Simulation summary

DFT-r2SCAN predicts that Zn5Au4Ti [P4/mmm] has a d ln μ/d ln V of the magnetic moment μ of 1.12 and a K of 130 GPa. DFT-r2SCAN gives FeMn2V [F-43m] a d ln μ/d ln V of the magnetic moment μ of 0.97 and a K of 79.6 GPa. DFT-r2SCAN predicts that Ir5CoMo2 [Amm2] has a d ln μ/d ln V of the magnetic moment μ of 1.86 and a K of 332 GPa. DFT-r2SCAN predicts that CuMnFeTe4 [P4122] has a d ln μ/d ln V of the magnetic moment μ of 0.89 and a K of 56.0 GPa. DFT-r2SCAN gives RuMn5Ti6 [Immm] a d ln μ/d ln V of the magnetic moment μ of 4.91 and a K of 80.0 GPa. DFT-r2SCAN gives Sr5Ge2As [I4/mcm] a d ln μ/d ln V of the magnetic moment μ of -0.16 and a K of 34.6 GPa. r2SCAN+rVV10 gives Ce4As3 [I-43d] a d ln μ/d ln V of the magnetic moment μ of 0.75 and a K of 63.8 GPa. DFT-r2SCAN predicts that Mg2Co3Ge [P63/mmc] has a d ln μ/d ln V of the magnetic moment μ of 0.73 and a K of 121 GPa. DFT-r2SCAN gives MnCr2GeN [I4/mcm] a d ln μ/d ln V of the magnetic moment μ of 1.81 and a K of 123 GPa. DFT-r2SCAN gives GaPt6Cr [P4/mmm] a d ln μ/d ln V of the magnetic moment μ of 0.85 and a K of 238 GPa. DFT-r2SCAN gives Ru2GdSi2 [I4/mmm] a d ln μ/d ln V of the magnetic moment μ of 0.02 and a K of 154 GPa. DFT-r2SCAN predicts that ScZrFe2Ge2C [Cm] has a d ln μ/d ln V of the magnetic moment μ of 1.08 and a K of 137 GPa.